DFT results

Compound & Space group & Theory & Result \\
\hline
monoclinic Ag2NaSbBr8 & P2/m & r2SCAN+rVV10 & unit cell volume 347.5 Å³; number of formula units Z 1 \\
cubic Pd6BBi2 & Fm-3m & PET-OMat-S (machine-learned potential) & cell volume (36 atoms) 611.8 Å³ \\
Ba7Bi3N2 & Cmmm & r2SCAN+rVV10 & unit cell volume 825.1 Å³; number of formula units Z 2 \\
orthorhombic PtFrH2 & Cmcm & HSE06 & unit cell volume (Z = 4) 386.3 Å³; volume per atom 24.15 Å³ \\
monoclinic Ga24In7LuO48 & Cm & B3LYP & conventional cell volume 1960 Å³; number of atoms in the cell 160 \\
monoclinic ZnAgKSiO4 & Pc & HSE06 & cell volume (16 atoms) 225.6 Å³ \\
cubic MgCa7N & F-43m & r2SCAN+rVV10 & cell volume 1183 Å³; number of atoms in the cell 36 \\
monoclinic Cd6S5Se & Cm & PET-OMAD-S (machine-learned potential) & cell volume V (24 atoms) 606.8 Å³ \\
CdAu4As2 & R-3m & LDA & unit cell volume (hexagonal axes) 372.4 Å³; number of formula units Z 3; volume per atom 17.73 Å³ \\
tetragonal bismuth(III) oxybromide & - & HSE06 & conventional cell volume 139.9 Å³; number of formula units Z 2 \\
hexagonal V4N2PAs & P-6m2 & HSE06 & unit cell volume 88.04 Å³; number of atoms in the cell 8 \\
InGaO3 & P61 & PET-MAD-S 1.6 (machine-learned potential) & unit cell volume 469.6 Å³; number of formula units Z 6; volume per atom 15.65 Å³ \\